First-principles data

MgSnAsP (Cc); r2SCAN+rVV10; volume: 26.0 Å³/atom
Cd₂Hg₃S₃Se₂ (Imm2, No. 44), +1.2% (001) biaxial strain; PET-OMat-S (machine-learned potential); energy relative to the unstrained cell: 1.030 meV/atom; mean in-plane stress, positive in tension: 0.476 GPa
Li₈N₂Te (I4₁md, No. 109), tellurium vacancy; DD-RSH-CAM; transition level above valence band (+2/+1): 1.32 eV; transition level below conduction band (+2/+1): 2.66 eV; transition level above valence band (+1/0): 1.96 eV; transition level below conduction band (+1/0): 2.02 eV
junction between SrSnₓTi₁₋ₓO₃ (x = 0.75) and KₓNa₁₋ₓTaO₃ (x = 0.5), (001) orientation, at the in-plane lattice constant of BaTiO₃; a dielectric-dependent hybrid + SOC; hole barrier from the first layer into the second: -0.215 eV; computed first layer's gap: 5.226 eV; computed second layer's gap: 3.848 eV
Rb₂NaPbBr₅ (Cmc2₁, No. 36); r2SCAN+rVV10; field gradient Vzz (Na): 0.97 ×10²¹ V/m²; field gradient's asymmetry (Na): 0.73; quadrupole coupling size (Na): 2.44 MHz; highest NQR line (Na): 1.33 MHz; field gradient Vzz (Pb): -8.44 ×10²¹ V/m²; field gradient's asymmetry (Pb): 0.86
C₅H₈BrIN₂OS (P1̄, No. 2); r2SCAN+rVV10; electrons per atom (filled shells, C 2p): 2.5; band centre from the valence band top (filled shells, C 2p): -5.29 eV; electrons per atom (filled shells, H 1s): 0.6; band centre from the valence band top (filled shells, H 1s): -5.28 eV; electrons per atom (filled shells, O 2p): 4.6; band centre from the valence band top (filled shells, O 2p): -4.07 eV
KY3ThCoNi2C9 (Pmn21); r²SCAN; density: 5.54 g/cm³; energy above competing phases: 69 meV/atom; cohesive energy: 6.28 eV/atom; states at Fermi level: 0.22 per eV per atom
lithium metagermanate (Cmc2₁, No. 36), temperature: 300; Boltzmann equation in PET-MAD, on a structure that the potential relaxed and DFT didn't; mean lattice thermal conductivity at 300 K by the Boltzmann equation in a learned potential: 13.21 W/(m K); lattice thermal conductivity in its best direction at 300 K by the Boltzmann equation in a learned potential: 17.28 W/(m K); lattice thermal conductivity in its worst direction at 300 K by the Boltzmann equation in a learned potential: 9.70 W/(m K); ratio of the best direction's lattice thermal conductivity to the worst's at 300 K by the Boltzmann equation in a learned potential: 1.78; mean lattice thermal conductivity with one isotope of each element at 300 K by the Boltzmann equation in a learned potential: 13.61 W/(m K); mean width of the phonons, as a share of their frequency, at 300 K by the Boltzmann equation in a learned potential: 1.38 %
Ag₄In₃SnSb₄ (Pm, No. 6); PET-OMAD-S (machine-learned potential); shear modulus (Hill average): 13.34 GPa; Young's modulus (Hill average): 37.58 GPa; highest zone-centre vibration of the computed cell: 163.6 cm⁻¹; energy of mixing from AgInSb and AgSnSb in the Ima2 structure: 0.014 meV/atom; Poisson's ratio (Hill average): 0.408; longitudinal speed of sound in a polycrystal: 3.196 km/s
V₆CrFe (C2/m, No. 12); r2SCAN + SOC; orbital moments (spins along b, Cr): -0.019 μB
Fe₂CoPd₃ (P4/mmm, No. 123); PET-OMat-S (machine-learned potential) (remark: without LO-TO splitting); highest zone-center phonon frequency: 236 cm-1
C₆H₈Br₄Hg₂N₂ (P1̄, No. 2); HSE06+D3(BJ); bulk modulus: 11 GPa
Hg₂TcO₂F₄ (C2/m, No. 12); r2SCAN+rVV10; energy above hull: 66 meV/atom; cohesive energy: 3.55 eV/atom; density: 7.47 g/cm³; formation energy with spin-orbit coupling: -1.608 eV/atom
KCrSnS₄ (Pm, No. 6), at a temperature of 300 K; r²SCAN; median speed (heat carriers along the worst direction): 1.7 km/s; median lifetime (heat carriers along the worst direction): 16 ps
K₃La₃PuO₈ (R3̄m, No. 166); r²SCAN; hole mass (in the ab plane): 5.2 m_e
copper(II) metavanadate (C2/c, No. 15); r²SCAN; isochoric specific heat at 298 K: 0.626 J/(g K)